First-principles data

| Crystal | Symmetry | System | Theory | Result |
|---|---|---|---|---|
| AmIF | P4/nmm | - | r2SCAN+rVV10 | F 2p PDOS per atom integrated over occupied states 5.5; band center ε_2p − E_VBM of occupied F states -7.50 eV |
| Mo2TaN | C2/m | lattice parameters set to TaV2N values | HSE06 | wavenumber of the lowest-lying optical phonon at the Brillouin zone centre (negative if imaginary) 165.4 cm^-1 |
| silicon tetrachloride | I-43m | - | r2SCAN0 | calculated direct band gap 8.797 eV |
| Ni3MnSr2As4 | P-4m2 | - | r2SCAN with spin–orbit coupling | spin-only saturation magnetization μ₀M_s 0.25 T |
| Ta2TiCN2 | P-3m1 | - | OFR2 | atomic volume 10.4 Å³/atom |
| Ta4Mo3Cr | P4/mmm | - | r2SCAN | width of the energy range where the principal components of Re ε differ in sign 0.00 eV; mean imaginary part of the interband dielectric function from 800 to 2500 nm 35 |
| Cu3ZrTeI5 | Cm | - | r2SCAN+rVV10 | formation energy from the elements -0.54 eV per atom |
| Cu7Pd2Ca3 | R-3m | - | r2SCAN | calculated bandgap 0.00 eV |